First-principles data

[DFT-r2SCAN] MgHf4Pd15 (space group P4/mmm): mean interband ε2 from 800 to 2500 nm = 12
[DFT-r2SCAN] monoclinic HfZr2Au6 intermetallic (space group #12): mean interband ε2 from 800 to 2500 nm = 28